When monoclinic TlTiS₄ [P2₁/c] is calculated with r²SCAN+rVV10, the unit-cell volume (Z = 8) is 1137 Å³ and the volume per atom is 23.69 Å³.
We ran DFT (PBE) on ZrPt7Si5Ge3 [Pm] and found that its unit-cell volume (16 atoms) is 263.8 Å³.
When hexagonal Y₂Rh₃Zn [P6₃/mmc] is calculated with r2SCAN meta-GGA, the unit-cell volume is 211.9 Å³ and the number of formula units Z is 2.
When monoclinic Rb₄RuO₄ [C2/m] is calculated with r2SCAN meta-GGA, the unit-cell volume is 382.1 Å³ and the number of formula units Z is 2.
We ran DFT (PBEsol) on NiCuTe [F-43m] and found that its unit-cell volume is 193.5 Å³ and its number of atoms in the cell is 12.
When Tl2Pt3S4 [P2/m] is calculated with r²SCAN+rVV10, the unit-cell volume is 382.5 Å³, the number of atoms in the cell is 18 and the volume per atom is 21.25 Å³.
We ran PBEsol+D3(BJ) on Mg4SeTe3 [Pmm2] and found that its unit-cell volume is 242.0 Å³ and its number of formula units Z is 1.
When rhombohedral Mg₂GaBiO₆ [R3] is calculated with TPSSh, the unit-cell volume (hexagonal axes) is 330.6 Å³ and the number of formula units Z is 3.
When monoclinic La₂ZnHgHf₂As₆ [Pm] is calculated with HSE06 hybrid DFT, the unit-cell volume is 279.7 Å³ and the number of formula units Z is 1.
We ran DFT (PBEsol) on monoclinic Sn₃WO₆ [C2/c] and found that its unit-cell volume (Z = 8) is 1310 Å³.
We ran r2SCAN meta-GGA on triclinic Zr₂₇Ti₂₆GeC₅₄ [P-1] and found that its unit-cell volume (Z = 1) is 1256 Å³ and its volume per atom is 11.63 Å³.
When tetragonal SrNi₂As₂ [I4/mmm] is calculated with r2SCAN meta-GGA, the unit-cell volume is 181.4 Å³ and the number of atoms in the cell is 10.